- leiteite ZnAs<sub>2</sub>O<sub>4</sub>, substitutional Ge impurity at the As site, Wyckoff 4e, x = 0.01, y = 0.73, z = 0.09: r2SCAN+rVV10 with HSE06 band edges PL FWHM (300 K, electron capture, initial charge 0) 0.62 eV
- spinel Y2MgS4 in Fd-3m, Ni on Mg's site: r2SCAN with HSE06 band edges PL FWHM (300 K, electron capture, initial charge +1) 0.42 eV
- rhombohedral Sr<sub>7</sub>Hf(BO<sub>3</sub>)<sub>6</sub> in R-3, vacancy on the B sublattice: r2SCAN with HSE06 band edges (remark: further charges may be stable) 300 K emission peak width (FWHM) for capture of a VBM hole by the -3 charge state 0.63 eV
- Sr7GeN6 in Pbcn, Al on Ge's site: r2SCAN with HSE06 band edges PL FWHM (300 K, electron capture, initial charge 0) 0.46 eV